Calculated properties

SrMg2Pd in Cmcm | DFT (r2SCAN) | ρ_ph(300 K) along the best-conducting direction (r2SCAN, SOC-corrected where applicable): 11.74 micro-ohm cm
Al2 O1 Ti3 in P4_132, spin-orbit: if heavy | DFT (r2SCAN) | ρ_ph(300 K) along the best-conducting direction (r2SCAN, SOC-corrected where applicable): 105.73 micro-ohm cm | r2SCAN electrical resistivity anisotropy ratio (max/min, including any SOC correction): 1.00 | Ziman resistivity ρ_e-ph at T = 77 K (r²SCAN plus SOC correction, if any): 7.54 micro-ohm cm | relative temperature coefficient of the electron-phonon resistivity, d(ln ρ)/dT, at 300 K: 0.419 % per K | electron Drude lifetime τ_D at T = 300 K from r2SCAN, with spin–orbit correction if any: 18.4 fs | Drude plasma energy at the r2SCAN level, with any correction for the spin-orbit interaction: 1.59 eV